DFT results

| formula | symmetry | case | functional | result |
|---|---|---|---|---|
| Na2In | C2221 | - | r²SCAN | volume 29.3 Å3/atom |
| Al5Co2Hf4 | No. 10 | - | r²SCAN | mean net atomic charge of Hf from Bader analysis 1.23 e; mean net atomic charge of Co from Bader analysis -1.83 e; mean net atomic charge of Al from Bader analysis -0.25 e |
| Zn2Pd3Y | No. 191 | - | r²SCAN | Fermi-level density of states 0.42 per eV per atom |
| CuSc2Si | No. 38 | - | r²SCAN | width of the photon-energy range with hyperbolic dispersion 0.00 eV; mean interband ε″ (800–2500 nm) 31 |
| InZn2RhBa | No. 123 | - | r²SCAN | Ba 5p PDOS per atom integrated over occupied states 6.0; Ba 5p-band center vs. E_F (occupied states) -14.29 eV; Rh 4d PDOS per atom integrated over occupied states 8.7; Rh 4d-band center vs. E_F (occupied states) -2.60 eV; Zn 3d PDOS per atom integrated over occupied states 10; Zn 3d-band center vs. E_F (occupied states) -7.10 eV |
| anti-Ruddlesden–Popper Ca4As2O | I4/mmm | - | r²SCAN with spin–orbit coupling | SOC-induced split-off energy of the valence band 0.24 eV; spin splitting ΔE_VB 0.00 meV; linear spin-splitting coefficient for holes 0.00 eV Å; spin-splitting energy ΔE (CB) 0.00 meV; k-linear conduction-band spin-splitting coefficient 0.00 eV Å |
| SrRb2GeBr6 | No. 14 | - | r²SCAN+rVV10 | electric field gradient V_zz at Rb -1.48 ×10²¹ V/m²; EFG asymmetry (Rb) 0.13; Rb quadrupolar coupling constant C_Q (absolute value) 4.78 MHz; highest nuclear quadrupole resonance frequency of rubidium 2.39 MHz; electric field gradient V_zz at Sr 0.77 ×10²¹ V/m²; EFG asymmetry (Sr) 0.42 |
| cubic stannic oxide | No. 205 | H_i, in the growth that favours it most | r²SCAN with HSE06 band edges | formation energy with the Fermi level at midgap -1.07 eV |
| C8H14N4NiO8 | No. 15 | - | HSE | theoretical energy gap 4.68 eV |
| La4CSeS2 | No. 10 | - | r²SCAN+rVV10 | Bader volume averaged over La sites 22.4 Å³; Bader volume averaged over C sites 22.8 Å³; Bader volume averaged over Se sites 30.4 Å³; Bader volume averaged over S sites 29.1 Å³ |
| La2IrAgAl | P21/m | - | r²SCAN | Drude plasma energy ħΩ_p 2.80 eV; Fermi velocity v_F (rms) 3.18 ×10⁵ m/s; ρ_0 × λ 22.0 ×10⁻¹⁶ Ω m²; smallest principal plasma frequency 2.38 eV; ω_p,max 3.33 eV; resistivity–mean free path product along the best axis 16.3 ×10⁻¹⁶ Ω m² |
| CaBr2·4H2O | No. 2 | - | r²SCAN+rVV10 | 44 component of the elastic stiffness tensor in Voigt notation 16.6 GPa; 55 component of the elastic stiffness tensor in Voigt notation 10.2 GPa; 66 component of the elastic stiffness tensor in Voigt notation 11.4 GPa; 14 component of the elastic stiffness tensor in Voigt notation 1.8 GPa; 15 component of the elastic stiffness tensor in Voigt notation 5.6 GPa; 16 component of the elastic stiffness tensor in Voigt notation 6.3 GPa |